DFT results

When rock-salt strontium sulphide (#225) is calculated with revPBE, the conventional cell volume is 228.9 Å³, the number of atoms in the cell is 8 and the volume per atom is 28.61 Å³.
We ran r2SCAN+U on Co2Ga2TiO8 (C2/m) and found that its unit cell volume is 272.7 Å³ and its number of formula units Z is 2.
We ran r2SCAN on sodium tetrathiotantalate (Na3TaS4) (#121) and found that its unit cell volume (Z = 2) is 449.6 Å³ and its volume per atom is 28.10 Å³.
We ran PBEsol on Ge1 P2 Pb1 (#122) and found that its conventional cell volume is 366.8 Å³ and its number of atoms in the cell is 16.
When In1 Lu1 Nb2 O8 (#8) is calculated with PBEsol, the unit-cell volume (24 atoms) is 346.7 Å³ and the volume per atom is 14.45 Å³.
When Ag2 Ge3 Hg1 Yb3 (#38) is calculated with r2SCAN, the volume of the conventional unit cell (18 atoms) is 379.5 Å³.
We ran LDA on Ge1 S1 Se1 (#156) and found that its unit cell volume is 120.5 Å³ and its number of atoms in the cell is 6.
When Bi2 Hf1 S2 Zr1 (#44) is calculated with PBEsol, the cell volume V is 272.9 Å³, the number of formula units Z is 2 and the volume per atom is 22.74 Å³.
We ran MACE-MPA-0 (machine-learned potential) on SrCaMn2O6 (P4/mmm) (remark: not the ground state) and found that its cell volume (10 atoms) is 113.1 Å³.
We ran r2SCAN on As4 B1 Ga1 Sb2 (#156) and found that its unit cell volume is 203.2 Å³, its number of atoms in the cell is 8 and its volume per atom is 25.40 Å³.
When zirconium trisulphide (ZrS3) (#11) is calculated with GFN1-xTB (tight binding) (remark: doubtful: it relaxed to a cell whose proportions differ from the given one's by over 8%), the conventional cell volume is 151.5 Å³ and the number of formula units Z is 2.
When Ge1 I3 Tl1 (#63) is calculated with WC, the cell volume is 711.6 Å³ and the number of formula units Z is 4.
We ran PET-OMat-S (machine-learned potential) on Fe2 Ni2 Pt3 (#8) and found that its unit cell volume is 187.7 Å³ and its number of formula units Z is 2.
When BaSrW2O8 (I-4) is calculated with mBEEF, the unit cell volume is 390.6 Å³ and the number of formula units Z is 2.
We ran r2SCAN on ScMn2Fe4Ga4Ge2 (Immm) and found that its unit cell volume is 360.6 Å³, its number of formula units Z is 2 and its volume per atom is 13.87 Å³.
We ran PET-OMat-S (machine-learned potential) on Y2Au4In3 (P-3m1) and found that its unit cell volume is 199.7 Å³ and its number of atoms in the cell is 9.
We ran PBEsol on Al2 Hf3 In3 (#189) and found that its unit cell volume (8 atoms) is 160.6 Å³.
We ran PET-OMat-S (machine-learned potential) on Al1 Mo3 Nb3 Pt1 (#25) and found that its conventional cell volume is 132.5 Å³ and its number of formula units Z is 1.
When LaGe3N5 (P21/c) is calculated with r2SCAN, the volume of the unit cell is 486.7 Å³ and the number of atoms in the cell is 36.
When Bi1 O1 S2 Sb1 (#8) is calculated with WC, the unit-cell volume (Z = 4) is 432.2 Å³.
When ZnPb4Se5 (I-4m2) is calculated with PET-OMAD-S (machine-learned potential), the unit cell volume (20 atoms) is 686.2 Å³.
We ran PET-OMat-S (machine-learned potential) on barium yttrium tantalate (Ba2YTaO6) (#225) and found that its cell volume (Z = 4) is 620.0 Å³.
We ran r2SCAN+D3(BJ) on Au2 S3 Si1 (#36) and found that its unit cell volume is 536.5 Å³ and its number of formula units Z is 4.
We ran r2SCAN on MgHgSi2As4 (I-4) and found that its volume of the unit cell is 378.7 Å³, its number of atoms in the cell is 16 and its volume per atom is 23.67 Å³.